1. Hf3TaC4 (Pmmm): DFT-PBEsol density of states within about 0.2 eV of the Fermi level 0.199 states/eV per atom, shear modulus (Hill average) 207.0 GPa, Young's modulus (Hill average) 495.8 GPa, Poisson's ratio (Hill average) 0.198, longitudinal speed of sound in a polycrystal 6.405 km/s, transverse speed of sound in a polycrystal 3.932 km/s
2. Al9 Ca2 Rh3 (Cmcm): DFT-r2SCAN wavelength (dip in reflectance) 660 nm, reflectance (dip in reflectance) 37 %